Na2Se2O7 (P-1) | r2SCAN | mean on site force constant (Na): 45 N/m | mean on site force constant (Se): 932 N/m | mean on site force constant (O): 272 N/m
bismuth copper selenide (BiCu3Se4) (No. 31) | r2SCAN | mean on site force constant (Bi): 114 N/m | mean on site force constant (Cu): 76 N/m | mean on site force constant (Se): 105 N/m
cesium sodium sulfide (CsNaS) (No. 129) | r²SCAN+rVV10 | mean on site force constant (Cs): 30 N/m | mean on site force constant (Na): 44 N/m | mean on site force constant (S): 56 N/m
zirconium tantalum carbide (ZrTaC2) (No. 166) | r2SCAN | mean on site force constant (Zr): 273 N/m | mean on site force constant (Ta): 237 N/m | mean on site force constant (C): 232 N/m
silver scandium tungsten oxide (AgScW2O8) (No. 15) | r2SCAN | mean on site force constant (Ag): 70 N/m | mean on site force constant (Sc): 206 N/m | mean on site force constant (W): 743 N/m | mean on site force constant (O): 249 N/m
europium palladium silicide (Eu2PdSi3) (No. 191) | r2SCAN | mean on site force constant (Eu): 83 N/m | mean on site force constant (Pd): 115 N/m | mean on site force constant (Si): 140 N/m
IrSbS4 (No. 12) | r²SCAN+rVV10 | mean on site force constant (Ir): 349 N/m | mean on site force constant (Sb): 222 N/m | mean on site force constant (S): 162 N/m
PtS (P42/mmc) | r2SCAN | mean on site force constant (Pt): 251 N/m | mean on site force constant (S): 267 N/m
copper(II) metaarsenite (No. 135) | r2SCAN | mean on site force constant (Cu): 238 N/m | mean on site force constant (As): 356 N/m | mean on site force constant (O): 218 N/m
Mg4B6O12S (No. 217) | r2SCAN | mean on site force constant (Mg): 192 N/m | mean on site force constant (B): 493 N/m | mean on site force constant (O): 403 N/m | mean on site force constant (S): 152 N/m
C12H4F6 (C2/c) | r²SCAN+rVV10 | mean on site force constant (C): 791 N/m | mean on site force constant (H): 227 N/m | mean on site force constant (F): 267 N/m
Cu2CdGeTe3Se (No. 8) | r²SCAN+rVV10 | mean on site force constant (Cu): 69 N/m | mean on site force constant (Cd): 77 N/m | mean on site force constant (Ge): 159 N/m | mean on site force constant (Te): 126 N/m | mean on site force constant (Se): 125 N/m
barium yttrium manganese oxide (Ba4YMn3O12) (No. 166) | r²SCAN+U | mean on site force constant (Ba): 72 N/m | mean on site force constant (Y): 217 N/m | mean on site force constant (Mn): 390 N/m | mean on site force constant (O): 164 N/m
magnesium cadmium zinc oxide (Mg2CdZnO4) (No. 121) | r2SCAN | mean on site force constant (Mg): 205 N/m | mean on site force constant (Cd): 164 N/m | mean on site force constant (Zn): 173 N/m | mean on site force constant (O): 195 N/m
thallium silver telluride (TlAgTe) (No. 62) | r²SCAN+rVV10 | mean on site force constant (Tl): 22 N/m | mean on site force constant (Ag): 39 N/m | mean on site force constant (Te): 71 N/m
Magnéli phase V5O9 | r²SCAN+U | mean on site force constant (V): 318 N/m | mean on site force constant (O): 188 N/m
rubidium rhodium bromide (Rb3Rh2Br9) (No. 194) | r²SCAN+rVV10 | mean on site force constant (Rb): 20 N/m | mean on site force constant (Rh): 267 N/m | mean on site force constant (Br): 77 N/m
CaBe2Ge2-type CeNi2As2 | r2SCAN | mean on site force constant (Ce): 104 N/m | mean on site force constant (Ni): 100 N/m | mean on site force constant (As): 150 N/m
chalcopyrite magnesium silicon arsenide | r2SCAN | mean on site force constant (Mg): 93 N/m | mean on site force constant (Si): 208 N/m | mean on site force constant (As): 164 N/m
cobalt platinum sulfide (Co2PtS4) (No. 227) | r2SCAN | mean on site force constant (Co): 200 N/m | mean on site force constant (Pt): 159 N/m | mean on site force constant (S): 184 N/m
copper germanium selenide (No. 9) | r2SCAN | mean on site force constant (Cu): 67 N/m | mean on site force constant (Ge): 169 N/m | mean on site force constant (Se): 133 N/m
defect chalcopyrite CdIn2Te4 (I-4) | r²SCAN+rVV10 | mean on site force constant (Cd): 75 N/m | mean on site force constant (In): 114 N/m | mean on site force constant (Te): 98 N/m
francisite-type BiCu3O2(SeO3)2I | r²SCAN+rVV10 | mean on site force constant (Bi): 159 N/m | mean on site force constant (Cu): 200 N/m | mean on site force constant (Se): 517 N/m | mean on site force constant (I): 43 N/m | mean on site force constant (O): 216 N/m
Cd2PCl2 (No. 14) | r2SCAN | mean on site force constant (Cd): 87 N/m | mean on site force constant (P): 201 N/m | mean on site force constant (Cl): 54 N/m